Computed values

Q: What does hybrid DFT (HSE06) give for Mn(BF4)2 (manganese(II) tetrafluoroborate) [Pnma, No. 62]?
A: The calculated direct band gap is 7.84 eV.